compound; symmetry; case; experiment; method; calculated optical gap [eV]
rutile zinc fluoride; P42/mnm, tetragonal; using the r²SCAN-relaxed structure; band gap 7.0 eV; r2SCAN with independent particles and HSE06's gap, where absorption reaches 1 per μm; 7.21
bixbyite indium oxide; Ia-3, cubic; using the r²SCAN-relaxed structure; band gap 2.8 eV (cubic); r2SCAN with independent particles and HSE06's gap, where absorption reaches 1 per μm; 3.35